Computed values

Task: estimate the r2SCAN result for ZrTiN (Pmmn).
Answer: formation energy -1.35 eV per atom

Q: What does r2SCAN give for the K-Mg-Cd-Sn compound K4MgCdSn2 (P-6m2, #187)?
A: The formation energy is -0.25 eV per atom.

Task: estimate the r2SCAN result for the tantalum molybdenum carbide TaMoC (C2/m, #12).
Answer: formation energy -0.41 eV per atom

Task: estimate the r2SCAN result for the barium strontium iridium oxide Ba3SrIr2O9 (P-3m1, #164).
Answer: formation energy -2.08 eV per atom

Task: estimate the r2SCAN result for the Ta-W-Mo compound TaW2Mo (C2/m, #12).
Answer: formation energy -0.11 eV per atom

Q: What does HSE06 give for the tantalum niobium tungsten carbide Ta2NbWC4 (R3m, #160) (remark: doubtful: it includes the strain energy of another functional's geometry)?
A: The formation energy is -0.48 eV per atom.

Task: estimate the r2SCAN result for the Pd-Au-Zn compound PdAu2Zn6 (Immm, #71).
Answer: formation energy -0.21 eV per atom

Q: What does r²SCAN+rVV10 give for the lanthanum niobium vanadium selenide LaNbV2Se5 (P4/nbm, #125)?
A: The formation energy is -1.03 eV per atom.